crystal, symmetry, system, theory, remark, result
BaSr2MnCl8, P2/m, -, r2SCAN+U+rVV10, -, Ba 5p orbital occupancy per atom 6.0; occupied Ba 5p band center relative to the valence band maximum -11.10 eV; Mn 3d orbital occupancy per atom 5.2; occupied Mn 3d band center relative to the valence band maximum -2.51 eV; Cl 3p orbital occupancy per atom 5.8; occupied Cl 3p band center relative to the valence band maximum -1.78 eV
4H-carborundum, -, carbon-carbon pair (CSi–CSi), r²SCAN, -, ε(+2/+1) − E_v -0.32 eV; ε(+1/0) − E_v -0.02 eV
CaCoIn5, P4/mmm, -, GGA-PBEsol, -, shear modulus of elasticity 36 GPa; Young modulus 91 GPa
TiNbI6, C2/m, -, r2SCAN+U+rVV10, -, density of states effective mass for electrons 1.9 mₑ; effective DOS N_c (T = 300 K) 6.5e+19 per cm³; energy of the next same-spin conduction band above the lowest conduction band 0.00 eV; separation between the spin-up and spin-down conduction band minima 0.29 eV; hole effective mass m_p* 0.90 mₑ; hole DOS effective mass 2.0 mₑ
Pnma NiSi(001) on Fm-3m CaO(100), -, -, r2SCAN+rVV10, this method failed a lab check: work of separation, interfacial work of separation 1.36 J m-2
CaCdSn, P-62m, hole carriers, HSE06 with spin–orbit coupling, -, maximum PF/τ at 300 K 2.6 ×10¹⁰ W/(m K² s); maximum PF/τ at 600 K 8.3 ×10¹⁰ W/(m K² s); maximum PF/τ at 900 K 18 ×10¹⁰ W/(m K² s)
Na3ThPu2Se6, C2/m, -, r2SCAN+rVV10, -, formation energy per atom -1.8 eV atom⁻¹
Sc8CoAu2, C2/m, -, r²SCAN, -, mean atoms-in-molecules (AIM) basin volume for Sc 14.0 Å^3; mean atoms-in-molecules (AIM) basin volume for Co 38.9 Å^3; mean atoms-in-molecules (AIM) basin volume for Au 39.7 Å^3
GaTaO4, Cmmm, at 300 K, r²SCAN, -, "grain-interior phonon thermal conductivity parallel to a at 100 nm grain size 8.6 W/m·K; lattice thermal conductivity along the b axis within a single 100 nm grain 4.6 W/m·K; single-grain lattice thermal conductivity κ_l (c axis, 100 nm grain) 16 W/m·K"
CoIr5, Amm2, -, r²SCAN, -, elastic modulus c11 612 GPa; elastic modulus c12 212 GPa; elastic modulus c13 232 GPa; elastic modulus c22 610 GPa; elastic modulus c23 204 GPa; elastic modulus c33 557 GPa
substitutional O on the As site at the Pt(001)/GaAs(001) interface, -, 1.56 x 10^14 cm^-2, r²SCAN, a lone dopant may differ; an idealized interface; this method failed its lab check on Si and Ge, "Δφ_Bn, doped minus clean interface -0.22 eV"
Ruddlesden–Popper La4Co3O10, P21/c, -, r²SCAN, -, nearest-neighbour Co–O distance 1.92 Å; nearest-neighbour La–O distance 2.38 Å
Ca4MgZnIn2, R-3m, -, r²SCAN, -, plasma frequency 4.17 eV; Fermi-surface rms average of v_F 6.65 ×10⁵ m/s; ρ_0λ product 19.4 ×10⁻¹⁶ Ω m²; lowest Drude plasma frequency 4.16 eV; max. plasma freq. 4.18 eV; ρλ product along the best axis 19.0 ×10⁻¹⁶ Ω m²
tetragonal dizinc titanate, -, (001) plane strained biaxially by -0.75%, rigid-ion Morse (force field), -, energy difference ΔE with respect to the unstrained lattice 0.853 meV/atom; mean in-plane stress (negative in compression) -1.696 GPa
Ag4CuS2, R-3m, "(0001) surface, 14.2 Å film", LDA, -, workfunction 4.9 eV
trigonal MgCl2(0001) on a tetragonal ZnF2(100) substrate, -, -, r2SCAN+rVV10 with HSE06 band edges, -, valence band offset ΔE_v (positive if lower in ZnF2) 1.34 eV; conduction band offset ΔE_c (positive if lower in ZnF2) 2.19 eV
Li4Co3O7, P-1, -, r2SCAN+U, -, magnetic moment 0.0 μ_B/atom
In2Ga4PSb5, P3m1, -, WC, -, formation energy per atom -0.1 eV atom⁻¹
chalcopyrite copper gallium ditelluride, I-42d, -, "HSE06 with spin-orbit coupling where it matters, over all directions", -, electron band mass 0.13 mₑ
Pt2Ga5, R-3m, -, GGA-PBEsol, -, bulk modulus B 100 GPa
Ti4InC3, P63/mmc, -, r²SCAN, -, λ at the reflectance dip 450 nm; reflectance at the local minimum of the reflection spectrum 45 %
K3CrO8, I-42m, -, HSE, -, calculated E_gap 3.9 eV
CdHPO3 (cadmium phosphite), R-3, 300 K, r²SCAN, -, median phonon mean free path for heat conduction 27 nm; median phonon group velocity (heat-carrying modes) 2.4 km/s; median heat-carrier lifetime 9.1 ps
C7H7NO6Sr, P-1, nitrogen monovacancy (VN), HSE, -, E_c − ε(+1/0) 4.36 eV; ε(0/-1) − E_v 2.89 eV; E_c − ε(0/-1) 1.87 eV